calcium copper zinc phosphide (Ca3Cu2Zn2P4) (P-3m1) by r2SCAN → mean optical dielectric constant 10.60